triclinic Ti6Cr2C3N5 in P1, F-for-N substitution (F(N)) (site 4 of 5), on 1 of 10 sublattice sites
functional: DFT (r2SCAN)
remark: doubtful: the cell isn't fully relaxed
density of states within about 0.4 eV of the Fermi level: 0.304 states/eV per atom
spin polarisation near the Fermi level: -11.82 %
net spin moment of the cell: 8.979 μB
largest spin moment on one atom: 2.424 μB

trigonal In2Al4P5Bi in P3m1
functional: PBEsol+D3(BJ)
density of states within about 0.4 eV of the Fermi level: 0.069 states/eV per atom

monoclinic Al8CoPtNi2 in C2/m
functional: DFT (LDA)
density of states within about 0.4 eV of the Fermi level: 0.345 states/eV per atom

orthorhombic ordered W0.75Mo0.25N in Pmn21
functional: DFT-PBEsol
density of states within about 0.4 eV of the Fermi level: 0.511 states/eV per atom
shear modulus (Hill average): 176.8 GPa
Young's modulus (Hill average): 461.8 GPa
Poisson's ratio (Hill average): 0.306
longitudinal speed of sound in a polycrystal: 6.593 km/s
transverse speed of sound in a polycrystal: 3.483 km/s

monoclinic ordered Ta0.5Nb0.5Ge2 in C2/m
functional: HISS
density of states within about 0.4 eV of the Fermi level: 0.225 states/eV per atom

orthorhombic Sc7Ni2Te2 in Imm2
functional: optB88-vdW
density of states within about 0.4 eV of the Fermi level: 0.970 states/eV per atom

Y4InSnC2 in P-6m2
functional: DFT-PBEsol
density of states within about 0.4 eV of the Fermi level: 0.580 states/eV per atom

Li2ReS3 in R-3c
functional: DFT-PBEsol
density of states within about 0.4 eV of the Fermi level: 0.462 states/eV per atom

cubic Ta4AlS8 in F-43m, vanadium-for-Ta substitution, V doping level: 25%
functional: DFT (r2SCAN)
density of states within about 0.4 eV of the Fermi level: 0.435 states/eV per atom

Pt, Sn substitutional (Sn(Pt)), on 1 of 27 sublattice sites
functional: HISS
density of states within about 0.4 eV of the Fermi level: 1.029 states/eV per atom

Y3Mn3S8 in R-3m
functional: DFT-PBEsol
remark: not the ground state
density of states within about 0.4 eV of the Fermi level: 0.190 states/eV per atom
spin polarisation near the Fermi level: 75.86 %
largest spin moment on one atom: 4.105 μB

Ta6Te3S in Amm2
functional: r2SCAN+D3(BJ)
density of states within about 0.4 eV of the Fermi level: 0.530 states/eV per atom
highest zone-centre vibration of the computed cell: 305.5 cm⁻¹
energy of mixing from Ta3Te2 and Ta3S2 in the I4/mmm structure: 11.56 meV/atom

orthorhombic TiIr2Al8 in Immm
functional: DFT (r2SCAN)
density of states within about 0.4 eV of the Fermi level: 0.311 states/eV per atom

monoclinic Ga3AlN3As in Cm, Si-for-Ga substitution (Si(Ga)) (next to 4 N), Si doping level: 5.56%
functional: hybrid DFT (HSE06)
density of states within about 0.4 eV of the Fermi level: 0.042 states/eV per atom

monoclinic Au4MnCu in P2/m
functional: DFT (r2SCAN)
density of states within about 0.4 eV of the Fermi level: 0.319 states/eV per atom
spin polarisation near the Fermi level: -14.94 %
highest zone-centre vibration of the computed cell: 215.2 cm⁻¹
largest spin moment on one atom: 4.303 μB

PtSbSe in P213, Bi substituting for Sb, 1 in 16
functional: DFT-PBEsol
density of states within about 0.4 eV of the Fermi level: 0.408 states/eV per atom